Simulation summary

[r2SCAN+D3(BJ)] BiPS (P1) (remark: doubtful: the cells may differ in a second way, such as a distortion that only some of them made, so their differences needn't come from the stated change): cell volume V (Z = 2) = 152.2 Å³
[PET-OMat-S (machine-learned potential)] Y2TiIrSi2 (No. 115): cell volume V (6 atoms) = 116.3 Å³
[r2SCAN+rVV10] beta-vanadium pentoxide (No. 11): cell volume V (Z = 2) = 156.0 Å³, volume per atom = 11.14 Å³
[DFT (PBEsol)] SnPbSi2S6 (No. 146): cell volume V (hexagonal axes) = 791.8 Å³, number of formula units Z = 3
[DFT (PBEsol)] Hf3MnN (No. 63): cell volume V (20 atoms) = 303.7 Å³, volume per atom = 15.18 Å³
[DFT (PBEsol)] ScGaN2 (No. 166): cell volume V (hexagonal axes) = 123.6 Å³, number of formula units Z = 3
[r2SCAN+rVV10] YAlSe3 (No. 40): cell volume V = 576.8 Å³, number of atoms in the cell = 20
[DFT (PBEsol)] CdZn3Te4 (No. 215): cell volume V (8 atoms) = 235.4 Å³, volume per atom = 29.43 Å³